Task: estimate the HSE06 result for a statistically disordered mixed crystal of Bi1.5As0.5S3 in Pnma, #62.
Answer: energy gap to the conduction band edge at the zone-boundary point k = (0.5, 0, 0.5) 2.21 eV and separation between the VBM and the conduction-band edge close to wave vector (0, 0.26, 0) 2.26 eV